First-principles data

C22H22O4 (P-1) by r2SCAN with spin–orbit coupling -> r2SCAN+SOC band gap 2.22 eV
As2InK2Na (Ibam) by r2SCAN with spin–orbit coupling -> r2SCAN+SOC band gap 1.19 eV
AgCsK2O (P4/mmm) by r2SCAN with spin–orbit coupling -> r2SCAN+SOC band gap 0.15 eV
In2Se5Zn2 (R3m) by r2SCAN with spin–orbit coupling -> r2SCAN+SOC band gap 0.06 eV
Cl5Fr4Tl (I4) by r2SCAN with spin–orbit coupling -> r2SCAN+SOC band gap 4.24 eV
Sn2TeSe6 (C2/m) by r2SCAN with spin–orbit coupling -> r2SCAN+SOC band gap 0.32 eV
HKNa2O2 (I4mm) by r2SCAN with spin–orbit coupling -> r2SCAN+SOC band gap 2.96 eV
Fr4O7PdSi2 (P-1) by r2SCAN with spin–orbit coupling -> r2SCAN+SOC band gap 2.34 eV